Computed values

[PBEsol+DMFT] rhombohedral Co2TiCu2 in R-3m: electronic heat capacity coefficient γ = 16.965 mJ/(mol K²)
[PBEsol+DMFT] CaVSe3 in Pnma: electronic heat capacity coefficient γ = 34.955 mJ/(mol K²)
[PBEsol+DMFT] Rh3AsP in I212121, +0.8% biaxial strain in the (100) plane: electronic heat capacity coefficient γ = 6.175 mJ/(mol K²)
[PBEsol+DMFT] tistarite (Ti2O3): electronic heat capacity coefficient γ = 7.020 mJ/(mol K²)